First-principles data

- Ca2RuH4 (space group #139): r²SCANh volume of the conventional unit cell (56 atoms) 721.3 Å³
- TcSeS (space group F-43m): DFT (r2SCAN) volume of the conventional unit cell (Z = 16) 910.6 Å³
- Gd7YNb8O32 (space group #5): DFT (r2SCAN) volume of the conventional unit cell (Z = 2) 1214 Å³
- PbPa2O6 (space group #162): r²SCAN+rVV10 volume of the conventional unit cell 150.9 Å³, number of formula units Z 1, volume per atom 16.77 Å³
- Ca3SnF2 (space group Cmcm): DFT (r2SCAN) volume of the conventional unit cell 548.5 Å³, number of formula units Z 4
- Nb4C5 (space group I4/m): DFT-PBEsol volume of the conventional unit cell (18 atoms) 213.3 Å³
- HfSiO4 (hafnium silicate) (space group #12): DFT-PBEsol volume of the conventional unit cell 287.2 Å³, number of atoms in the cell 24, volume per atom 11.97 Å³
- K2NiCl5 (space group #107): DFT-PBEsol volume of the conventional unit cell (16 atoms) 421.2 Å³
- ordered In0.5Al0.5S (space group #140): DFT (r2SCAN) volume of the conventional unit cell (16 atoms) 364.6 Å³
- CuAu-I Al0.5Ga0.5As: PBEsol+D3(BJ) volume of the conventional unit cell 90.42 Å³, number of atoms in the cell 4
- Ca2Ni4Ga3Ge (space group #115): DFT (r2SCAN) volume of the conventional unit cell (10 atoms) 163.5 Å³
- La4As3Se (space group #13): r²SCAN+rVV10 volume of the conventional unit cell 465.4 Å³, number of formula units Z 2, volume per atom 29.09 Å³
- YSnGeSi6O (space group R-3m): DFT (r2SCAN) volume of the conventional unit cell (hexagonal axes) 1237 Å³, number of atoms in the cell 60
- ZnLaNi2As2 (space group #164): DFT-PBEsol volume of the conventional unit cell 98.14 Å³, number of atoms in the cell 6
- MoNbRuCu (space group #10): BEEF-vdW volume of the conventional unit cell 60.17 Å³, number of formula units Z 1
- BiGaV2O8 (space group P-3m1): DFT (r2SCAN) volume of the conventional unit cell (12 atoms) 165.6 Å³
- EuMn2Sb2 (space group P-3m1): PET-OMat-S (machine-learned potential) (remark: not the ground state) volume of the conventional unit cell (5 atoms) 136.9 Å³
- C16H11IO (space group #1): r²SCAN+D3(BJ) volume of the conventional unit cell 315.1 Å³, number of atoms in the cell 29
- AgAuSe (space group #67): DFT (r2SCAN) volume of the conventional unit cell 274.2 Å³, number of atoms in the cell 12
- chalcostibite copper antimony disulfide: PET-MAD-S 1.6 (machine-learned potential) volume of the conventional unit cell 335.1 Å³, number of formula units Z 4
- cubic cesium cadmium chloride: DFT-PBEsol volume of the conventional unit cell (5 atoms) 141.3 Å³, volume per atom 28.26 Å³
- Ta3SiC (space group #62): DFT (r2SCAN) volume of the conventional unit cell (20 atoms) 285.2 Å³, volume per atom 14.26 Å³
- Sn2ZnSSe2 (space group #36): DFT-PBEsol volume of the conventional unit cell 606.5 Å³, number of atoms in the cell 24, volume per atom 25.27 Å³
- TiSi2O6 (space group #21): DFT (LDA) volume of the conventional unit cell (Z = 2) 278.3 Å³
- NaLiBr2 (space group #123): PET-MAD-S 1.6 (machine-learned potential) volume of the conventional unit cell 94.80 Å³, number of formula units Z 1
- CdZnTeSe (space group #160): DFT (LDA) volume of the conventional unit cell (hexagonal axes) 333.5 Å³, number of formula units Z 3, volume per atom 27.79 Å³
- Cs3KSe6 (space group Cm): DFT-PBE volume of the conventional unit cell (20 atoms) 777.9 Å³
- In6TeSe2S12 (space group I4/m): DFT-PBEsol volume of the conventional unit cell 1014 Å³, number of formula units Z 2
- beta-Ni3Sb (space group Fm-3m): PET-OMat-S (machine-learned potential) volume of the conventional unit cell 207.0 Å³, number of atoms in the cell 16
- HfRuGa (space group P-62m): DFT (r2SCAN) volume of the conventional unit cell (Z = 3) 144.7 Å³
- K3Mn2NiF9 (space group #194): PBE+U volume of the conventional unit cell 456.0 Å³, number of atoms in the cell 30
- SrNi7Al8 (space group #160): DFT (r2SCAN) volume of the conventional unit cell (hexagonal axes, 48 atoms) 688.3 Å³, volume per atom 14.34 Å³